wurtzite zinc oxide in P63mc, No. 186, lithium dopant on a zinc site by HSE06 (remark: a level of Li_Zn(0) may be missing; Li_Zn probably holds its hole too weakly here; shallow levels aren't counted) -> upper limit of the stable charge-state range 0 e
beta-silicon nitride, antisite silicon on the nitrogen sublattice neighboring a boron dopant on a silicon site by HSE06 (remark: B_Si–Si_N can rearrange into a lower defect; shallow levels aren't counted) -> upper limit of the stable charge-state range 2 e
romarchite (tin monoxide), vacancy on the tin sublattice neighboring a nitrogen dopant on an oxygen site by HSE06 (remark: shallow levels aren't counted) -> upper limit of the stable charge-state range -1 e, lowest stable charge state -3 e
monoclinic hafnium oxide in P21/c, No. 14, lanthanum dopant on a hafnium site neighboring a fluorine dopant on an oxygen site by HSE06 (remark: the host may rearrange around F_O–La_Hf(+2); shallow levels aren't counted) -> upper limit of the stable charge-state range 2 e